DFT results

According to r2SCAN+rVV10 with HSE06 band edges, the t-ZrO2(001)/orthorhombic CaSnO3(010) interface has a VBM of the film relative to the substrate of -0.26 eV and a CBM of the film relative to the substrate of 1.22 eV.
At the r2SCAN+rVV10 level, NH4K5Zn4Sn5S17 (I-4m2) (remark: has imaginary modes; without LO-TO splitting) shows a highest phonon wavenumber at q = 0 (without LO–TO splitting) of 3434 1/cm.
At the DFT (r2SCAN) level, the 193Ir Mössbauer spectrum of Ir2ZrIn (Pmmm) shows an Ir isomer shift relative to Ir metal of 0.15 mm/s.
According to DFT (PBEsol), CuAlSnSe4 (I-4) (+1% biaxial strain in the (001) plane) has a lowest zone-center optical phonon frequency (negative if imaginary) of 64.27 1/cm.